Simulation summary

* Mn3TeCl10 in Pnn2: r²SCAN+rVV10 unit cell volume (28 atoms) 660.5 Å³, volume per atom 23.59 Å³
* bismuthinite (Bi2S3) in Pnma: r²SCAN+rVV10, at 300 K with vibrations unit cell volume 507.8 Å³, number of atoms in the cell 20
* HfIn5Rh in P4/mmm: r²SCAN-L unit cell volume (7 atoms) 152.9 Å³
* AlCu2GaSe4 in P2221: r²SCAN+rVV10 unit cell volume (16 atoms) 343.0 Å³
* Sc13Ge16 in Cmcm: DFT (r2SCAN) unit cell volume (Z = 4) 2188 Å³, volume per atom 18.86 Å³
* alpha-CaF2: r²SCAN+D4 unit cell volume 160.0 Å³, number of atoms in the cell 12, volume per atom 13.33 Å³
* Nb3Si in I-4: DFT (PBEsol) unit cell volume (32 atoms) 532.6 Å³, volume per atom 16.64 Å³
* GeI2La2 in R-3m: vdW-DF3-opt2 unit cell volume (hexagonal axes) 550.6 Å³, number of atoms in the cell 15
* Dy4Hg5Ni2 in P2/m: r²SCAN+rVV10 unit cell volume 240.4 Å³, number of atoms in the cell 11
* CdZnSe2 in P-4m2: DFT (r2SCAN) unit cell volume (4 atoms) 102.6 Å³
* Ba4Co3O9 in Cm: r²SCAN+U unit cell volume 458.6 Å³, number of atoms in the cell 32
* Cu3Mo in P63/mmc: r²SCAN+rVV10 unit cell volume (8 atoms) 99.91 Å³
* B2 AgMg in Pm-3m: DFT (PBEsol) unit cell volume (Z = 1) 35.36 Å³
* CdNaSi in P4/nmm: DFT (r2SCAN) unit cell volume (6 atoms) 137.1 Å³, volume per atom 22.85 Å³
* Rb2S4SmTm in P2/m: r²SCAN+rVV10 unit cell volume 216.9 Å³, number of formula units Z 1
* HfN2W in P3m1: DFT (PBEsol) unit cell volume (Z = 1) 51.61 Å³, volume per atom 12.90 Å³